## Sc2In3GaN6 [C2/m]
r2SCAN meta-GGA results
unit cell volume (24 atoms): 280.7 Å³

## half-Heusler TiRhBi
MS2 results
unit cell volume (Z = 4): 239.2 Å³

## cubic VFe4Pd [#216]
MACE-MPA-0 (machine-learned potential) results
unit cell volume: 305.7 Å³
number of atoms in the cell: 24
volume per atom: 12.74 Å³

## Sr3Pd2O5 [Immm]
r2SCAN+rVV10 results
unit cell volume (Z = 2): 290.0 Å³

## cubic Ca2Rh6B [#225]
PET-OMAD-S (machine-learned potential) results
unit cell volume (36 atoms): 524.2 Å³
volume per atom: 14.56 Å³

## monoclinic Sb4As3Br3 [#12]
PBE+D3(BJ) results
unit cell volume (Z = 2): 554.0 Å³

## HfZrIr [I4/mmm]
r2SCAN meta-GGA results
unit cell volume (12 atoms): 248.9 Å³

## tetragonal Cs2PdHgH6 [#139]
r2SCAN meta-GGA results
unit cell volume (20 atoms): 360.0 Å³

## orthorhombic B2AsP [#26]
PET-MAD-S 1.6 (machine-learned potential) results
unit cell volume: 101.2 Å³
number of formula units Z: 2

## tetragonal Fe2CoB [#82]
GGA-PBE results
unit cell volume (32 atoms): 306.2 Å³
volume per atom: 9.570 Å³

## tetragonal Sr3FeWO7 [#107]
GGA-PBE results
unit cell volume (24 atoms): 334.3 Å³

## monoclinic KInSe2 [#15]
RPBE results
unit cell volume (64 atoms): 2299 Å³

## rhombohedral B3AlAsSb3 [#160]
HSE06 hybrid DFT results
unit cell volume (hexagonal axes): 462.4 Å³
number of formula units Z: 3

## hexagonal Ba2PdCuP2 [#187]
HISS results
unit cell volume: 143.1 Å³
number of atoms in the cell: 6

## V2O5 [Cmmm]
GGA-PBEsol results
unit cell volume: 158.2 Å³
number of formula units Z: 2
volume per atom: 11.30 Å³

## Ca5Au4In [P4/mmm]
SevenNet-0 (machine-learned potential) results
unit cell volume (Z = 1): 253.3 Å³
volume per atom: 25.33 Å³

## monoclinic C4H7I2NO2 [#9]
GGA-PBEsol results
unit cell volume: 974.1 Å³
number of atoms in the cell: 64

## rhombohedral Al2PN [#160]
GGA-PBEsol results
unit cell volume (hexagonal axes): 359.4 Å³
number of atoms in the cell: 24

## AlAsO4 [P-421m]
PET-OMat-S (machine-learned potential) results
unit cell volume: 112.7 Å³
number of atoms in the cell: 12
volume per atom: 9.395 Å³

## triclinic Hg2Cd2S2TeSe [#1]
PET-OMAD-S (machine-learned potential) results
unit cell volume (24 atoms): 673.8 Å³
volume per atom: 28.07 Å³

## Ba2CuRhN2 [Pmmm]
GGA-PBEsol results
unit cell volume (6 atoms): 116.3 Å³

## cubic La3AlB [#221]
r2SCAN meta-GGA results
unit cell volume (Z = 1): 150.0 Å³
volume per atom: 30.00 Å³

## trigonal Mg3Hg3Se5Te [#156]
AM05 results
unit cell volume (Z = 1): 346.3 Å³

## WBSe2S [P3m1]
HSE06+D3 results
unit cell volume: 168.2 Å³
number of atoms in the cell: 10